DFT results

We ran r2SCAN+rVV10 on LiNbN2 (Fdd2) and found that its formation energy is -1.18 eV per atom.

When MgIrPdAl (F-43m) is calculated with PBE, the formation energy is -0.74 eV per atom.